Calculated properties

At the r2SCAN meta-GGA level, GdMn2Ge2 (I4/mmm) shows an E_above_hull of 0.0 meV/atom, an atomization energy per atom of 4.22 eV per atom, a total density of states (TDOS) at EF of 0.51 per eV per atom, a band-structure Sommerfeld coefficient γ_band of 6.05 mJ/(mol K²) and a crystallographic density Dx of 7.46 g/cm3.